Calculated properties

With r2SCAN+rVV10 shifted to the HSE06 gap, we obtain for C10H10Br2CdN2S2 in Fdd2 a n∞ of 1.89, a high-frequency dielectric constant ε∞ of 3.57, a refractive index at 589 nm of 1.97, a Δn(λ → ∞) of 0.177, a birefringence at 589 nm of 0.207 and a Vd of 14.
With r2SCAN+D3(BJ), we obtain for C4H6O2Te2 in P-1 a computed Eg (direct) of 1.347 eV.
Calculations on Al2VO(BO3)2 in R32 with r2SCAN+U yield a rate of change of the band gap with pressure of -24.7 meV/GPa, a computed dE_g/d ln V of 2.94 eV, a computed direct-gap volume deformation potential aV of 2.93 eV, a log-log slope of magnetic moment versus volume of 0.06 and a K of 119 GPa.
With r2SCAN+rVV10, we obtain for YIr2(111)/TiAl(001) an ideal work of separation (W_sep) of 4.25 J/m2, a shortest nearest-neighbour distance across the interface of 2.39 Å and a Φ(YIr2) − Φ(TiAl) of -1.14 eV.
With r²SCAN, we obtain for ScHf2ZrP4 in P2/m a ΔHf of -1.5 eV atom⁻¹.
With r²SCAN, we obtain for Ca2Zn3 in Cmcm an unscreened plasma frequency of 4.71 eV, a Fermi velocity vF (rms) of 5.30 ×10⁵ m/s, a figure of merit ρ0λ of 13.0 ×10⁻¹⁶ Ω m², a lowest Drude plasma frequency of 3.82 eV, a maximum plasma frequency of 5.40 eV and a product of bulk resistivity and mean free path (ρ0λ) along the optimal axis of 9.89 ×10⁻¹⁶ Ω m².
Calculations on Y2Hg2In in P4/mbm ((100) plane strained biaxially by -4.5%, remaining dimensions unchanged) with MS-B86bl yield a computed band gap Eg of 0.0 eV.
Calculations on AgGa5S8 in P-42m with r²SCAN (remark: signs depend on the cell's orientation) yield a r41 of 2.39 pm/V and a r63 of 1.90 pm/V.
Calculations on Co3Ni in I4/mmm with PBEsol yield an electronic DOS in a window of about ±0.4 eV centered on the Fermi energy of 1.068 states/eV per atom, a spin polarization ratio near the Fermi energy of -64.31 % and a highest spin moment of any atom of 1.693 Bohr magnetons.
Calculations on CuAuInAlTe4 in I-4 ((110) plane strained biaxially by +1.6%, remaining dimensions unchanged) with r2SCAN+rVV10+SOC yield an energy relative to the unstrained structure of 5.801 meV atom⁻¹ and an average in-plane stress (tensile positive) of 1.892 GPa.
With r²SCAN, we obtain for Mn2Zr3S8 in C2/m a magnetic moment of 0.0 μ_B/atom.
Calculations on the (212) surface of TiAuGa2 in P4/mmm with r²SCAN yield a surface energy σ of 1.4 J/m2.
Calculations on a (10-10) slab of LaPt2B in P6222 (outermost layer a half-occupied layer of Pt, subsurface LaB and, on the other side, outermost layer a half-occupied layer of Pt, subsurface Pt) with r²SCAN yield a mean specific surface energy of 1.39 J/m2 and a tensile surface stress averaged over both faces and all in-plane directions of 1.1 N/m.
Calculations on PbSn3Te4 in Cmmm with HSE06 with spin–orbit coupling yield a conductivity-to-relaxation-time ratio (undoped, a direction, 300 K) of 0.81 ×10¹⁸ per Ω m s, a conductivity-to-relaxation-time ratio (undoped, a direction, 600 K) of 2.5 ×10¹⁸ per Ω m s, a conductivity-to-relaxation-time ratio (undoped, a direction, 900 K) of 5.7 ×10¹⁸ per Ω m s, a b-axis electrical conductivity per relaxation time σ/τ of the undoped material at 300 K of 0.69 ×10¹⁸ per Ω m s, a b-axis electrical conductivity per relaxation time σ/τ of the undoped material at 600 K of 2.1 ×10¹⁸ per Ω m s and a b-axis electrical conductivity per relaxation time σ/τ of the undoped material at 900 K of 4.7 ×10¹⁸ per Ω m s.
With r2SCAN+rVV10, we obtain for K2MnU2Se6 in C2/m an average volume per atom of 30 Å3/atom.
Calculations on CaTa2O4 in Cmm2 with HSE06 yield a magnetic moment of 0.0 μ_B/atom.
With r²SCAN, we obtain for RaSrMgWO6 in F-43m a non-SOC r2SCAN band gap of 3.33 eV.
Calculations on the (001) surface of Cs3HgBr5 in Pnma (ending in Br over Br and 2 Cs, from the bulk band edges) with r2SCAN+rVV10 yield a conduction band minimum below the vacuum level of 3.9 eV.
Calculations on Mg4AlGa3As4O4 in P1 with r²SCAN yield an effective mass of electrons of 0.21 m_0.
With r2SCAN with spin–orbit coupling, we obtain for BaSeS2 in P-421m an intrinsic σ/τ at 900 K of 0.00042 ×10¹⁸ per Ω m s.
Calculations on the (100) surface of La2ZnGa10 in I4/mmm (ending in La2ZnGa10 over La2ZnGa10) with r²SCAN yield a La surface-atom displacement along the outward normal, referenced to the slab center of -0.27 Å and a Zn surface-atom displacement along the outward normal, referenced to the slab center of 0.13 Å.
Calculations on Cu2InGa2 in P63/mmc with r²SCAN yield an In quadrupolar coupling magnitude of 133 MHz, a highest pure quadrupole resonance frequency of indium of 22.2 MHz, a principal EFG component Vzz at the Ga site of -2.95 ×10²¹ V/m², an asymmetry parameter of the electric field gradient at Ga of 0.00, a Ga quadrupolar coupling magnitude of 12.2 MHz and a highest pure quadrupole resonance frequency of gallium of 6.10 MHz.
With r2SCAN+rVV10, we obtain for Tl2UPuS4 in P2/m an average volume per atom of 27 Å3/atom.
With r²SCAN, we obtain for Mg2Au4ZnSn in R-3m a nearest-neighbour bond length d(Au–Zn) of 2.70 Å, a nearest-neighbour bond length d(Mg–Au) of 2.72 Å and a nearest-neighbour bond length d(Au–Sn) of 2.92 Å.
With PBEsol, we obtain for Ba2AuAs in R-3m a softest optical mode frequency at q = 0 (negative if unstable) of 57.38 cm^-1, a κl,avg (300 K) of 1.168 W/(m K), a lattice thermal conductivity κ⊥ (normal to c) at 300 K of 1.226 W/(m K), a phonon thermal conductivity along the c-axis at 300 K of 1.052 W/(m K) and an isotopically pure lattice thermal conductivity κ_pure at 300 K, averaged over x, y and z of 1.169 W/(m K).
With r²SCAN, we obtain for Cd2STe in R3m (R3m order with 38% unlike pairs) an E_rel (reference: R3m ordering, 25% unlike pairs) of 0.648 meV atom⁻¹.
With TASK, we obtain for a tantalum-on-thorium substitution in ThPbI5Br in Cc (sublattice concentration 1/4) a total spin magnetic moment of the cell of 1.002 Bohr magnetons and a highest spin moment of any atom of 0.817 Bohr magnetons.
With r²SCAN, we obtain for MgZnSi2O6 in C2/c (calculated at 600 K) a median velocity of phonons carrying heat along the best-conducting direction of 2.9 km s⁻¹ and a median phonon scattering time for heat-carrying modes in the direction of best heat conduction of 1.8 ps.
With r²SCAN, we obtain for IrCuSn4 in I4/mcm a L* value of 82, a colour parameter a* of -1, a CIELAB b* of 0.00 and a chroma C* of 1.
With r²SCAN, we obtain for Cu2Cr3GeS8 in R-3m an rms atomic displacement of copper per Cartesian direction at 0 K of 0.046 Å, an rms atomic displacement of chromium per Cartesian direction at 0 K of 0.042 Å, an rms atomic displacement of germanium per Cartesian direction at 0 K of 0.042 Å and an rms atomic displacement of sulfur per Cartesian direction at 0 K of 0.047 Å.
With r²SCAN, we obtain for Gd2Si2O7 in P21/c a root mean square displacement (RMSD) of O along the crystallographic a axis at 298 K of 0.095 Å, an rms displacement u_rms of O along [010] at T = 298 K of 0.095 Å and an O c-axis RMS displacement at 298 K of 0.098 Å.
Calculations on Sr2Ni(SeO3)2Cl2 in P21/c with r2SCAN+U yield a ΔHf of -1.9 eV atom⁻¹.